Simulation summary

We ran r2SCAN+D4 on MoC2 in P63/mmc and found that its unit-cell volume (Z = 2) is 56.94 Å³.

When LiGdAg2 in P4/mmm, tetragonal is calculated with PBEsol, the unit-cell volume (4 atoms) is 82.58 Å³.

We ran PBE on SrScCuS3 in Cmcm, orthorhombic and found that its unit-cell volume is 487.6 Å³ and its number of atoms in the cell is 24.

We ran HSE06 on Ga3Al3P2Sb4 in P3m1, trigonal and found that its unit-cell volume (Z = 1) is 312.8 Å³.

We ran HSE06 on Sn2Si8GeC in Cm, monoclinic and found that its unit-cell volume (24 atoms) is 493.2 Å³ and its volume per atom is 20.55 Å³.

We ran r2SCAN on InGaS2 in R3m, rhombohedral and found that its unit-cell volume (hexagonal axes, 12 atoms) is 299.3 Å³.

When Zr4N3 in R-3m, rhombohedral is calculated with PBEsol, the unit-cell volume (hexagonal axes) is 284.1 Å³ and the number of atoms in the cell is 21.

When Fe3CoPt3Ni5 in Pmm2, orthorhombic is calculated with PBEsol, the unit-cell volume is 142.8 Å³ and the number of formula units Z is 1.

We ran r2SCAN+rVV10 on BaBi2S4 in Cc, monoclinic and found that its unit-cell volume is 753.5 Å³, its number of formula units Z is 4 and its volume per atom is 26.91 Å³.

When Ga2TiO5 in Cmcm, orthorhombic is calculated with HSE06, the unit-cell volume is 353.9 Å³, the number of formula units Z is 4 and the volume per atom is 11.06 Å³.

When K2O2 in Cmce, orthorhombic is calculated with AM05, the unit-cell volume (Z = 4) is 304.3 Å³.

We ran PBEsol on Si2GeSn in R-3m and found that its unit-cell volume (hexagonal axes) is 578.5 Å³ and its number of formula units Z is 6.